DFT results

Task: estimate the the study of doping limits (r2SCAN, against HSE06's band edges) result for CuIn2AsS2 [I-4m2, no. 119].
Answer: n-type doping limit below the conduction-band bottom -0.60 eV and p-type doping limit above the valence-band top 0.33 eV